Computed values

Formula, Symmetry, Theory, Result
MgAu₃Sn, Pmmn, r²SCAN, energy above the convex hull 67 meV atom⁻¹; cohesive energy per atom 3.33 eV per atom; Fermi-level density of states 0.31 per eV per atom; band-structure Sommerfeld coefficient γ_band 3.65 mJ/(mol K²); density 12.2 g/cm^3; spin-orbit-corrected formation energy per atom -0.286 eV per atom
Mg₄Ni₃Pd, R3̄m, r²SCAN, energy above the convex hull 64 meV atom⁻¹; cohesive energy per atom 3.35 eV per atom; Fermi-level density of states 0.31 per eV per atom; band-structure Sommerfeld coefficient γ_band 5.92 mJ/(mol K²); density 5.53 g/cm^3
YOsB4, Pbam, r²SCAN, energy above the convex hull 0.0 meV atom⁻¹; cohesive energy per atom 6.80 eV per atom; Fermi-level density of states 0.14 per eV per atom; band-structure Sommerfeld coefficient γ_band 1.92 mJ/(mol K²); density 8.74 g/cm^3; spin-orbit-corrected formation energy per atom -0.626 eV per atom
FeSn, Pmma, r²SCAN, energy above the convex hull 151 meV atom⁻¹; cohesive energy per atom 3.81 eV per atom; Fermi-level density of states 0.49 per eV per atom; band-structure Sommerfeld coefficient γ_band 2.30 mJ/(mol K²); density 7.84 g/cm^3; spin-orbit-corrected formation energy per atom 0.154 eV per atom